Compound, Space group, Method, Result
Al₂B₃N₃P₂, "I4̄m2, no. 119", GGA-PBEsol, unit cell volume 195.5 Å³; number of formula units Z 2
L12 MnNi₃, "Pm3̄m, no. 221", GGA-PBE, unit cell volume 45.31 Å³; number of formula units Z 1
CuMgBa, "P4/nmm, no. 129", GGA-PBEsol, unit cell volume 169.1 Å³; number of formula units Z 2; volume per atom 28.18 Å³
pyrochlore-type lanthanum zirconium oxide, -, GGA-PBE, unit cell volume (Z = 8) 1280 Å³; volume per atom 14.55 Å³
Mg₄Ca₃Sr₂, "P3̄m1, no. 164", r²SCAN, unit cell volume 318.3 Å³; number of atoms in the cell 9
Mn2Rh2H, Cmce, r²SCAN, unit cell volume (Z = 4) 239.8 Å³
AgPdV, "C2/c, no. 15", GGA-PBEsol, unit cell volume 174.1 Å³; number of atoms in the cell 12; volume per atom 14.51 Å³
Y2Bi2Te3, R-3m, r2SCAN+D4, unit cell volume (hexagonal axes) 745.9 Å³; number of atoms in the cell 21
PdCo₃C, "Pm3̄m, no. 221", r²SCAN, unit cell volume (5 atoms) 55.05 Å³
Cs3Ac3PuS8, R-3m, r2SCAN+rVV10, unit cell volume (hexagonal axes) 1602 Å³; number of formula units Z 3
Ni₂CuO₃, "C2/m, no. 12", GGA-PBEsol, unit cell volume (Z = 4) 213.6 Å³
CdZnCl₄, "P222₁, no. 17", optB88-vdW, unit cell volume (12 atoms) 321.3 Å³